According to AM05, YTaGa in P4/nmm has a cell volume (6 atoms) of 126.7 Å³.
According to DFT-r2SCAN, Sr<sub>2</sub>TiZrO<sub>6</sub> in P4/mmm, tetragonal has a cell volume of 131.5 Å³ and a number of formula units Z of 1.
At the AM05 level, AgAuSn in I4mm shows a cell volume (6 atoms) of 115.1 Å³.
According to DFT (LDA), HgBiP in P3m1, trigonal has a cell volume of 71.09 Å³ and a number of atoms in the cell of 3.
At the DFT-r2SCAN level, LiPd<sub>2</sub>O<sub>4</sub> in I4<sub>1</sub>/amd, tetragonal shows a cell volume of 319.8 Å³ and a number of atoms in the cell of 28.
According to DFT-PBE, EuMg<sub>2</sub>N<sub>2</sub> in P-3m1, trigonal has a cell volume of 70.60 Å³, a number of atoms in the cell of 5 and a volume per atom of 14.12 Å³.
According to DFT-HSE06, TaMoO<sub>4</sub> in I4<sub>1</sub>md, tetragonal has a cell volume (Z = 4) of 283.7 Å³.
According to DFT-r2SCAN, Sc<sub>4</sub>SeS<sub>2</sub> in R-3m, rhombohedral has a cell volume (hexagonal axes) of 415.8 Å³ and a number of formula units Z of 3.